First-principles data

hexagonal MoP, dilute B incorporated on the P sublattice; r²SCAN (remark: with a chemical potential of -1.42 eV for the replaced atom); solution enthalpy referenced to the pure solute element: -0.18 eV
NiPt3 (P4/mmm), dilute-limit Pd incorporation; r²SCAN (remark: it replaces Pt; with a chemical potential of -0.03 eV for the replaced atom); solution enthalpy referenced to the pure solute element: -0.15 eV
La2Zn6Ge3 (P-62m), dilute B incorporated on the Ge sublattice; r²SCAN (remark: with a chemical potential of -0.32 eV for the replaced atom); solution enthalpy referenced to the pure solute element: 0.97 eV
rock-salt TiN, dilute-limit Co incorporation; r²SCAN (remark: it replaces Ti; with a chemical potential of -2.86 eV for the replaced atom); solution enthalpy referenced to the pure solute element: 0.94 eV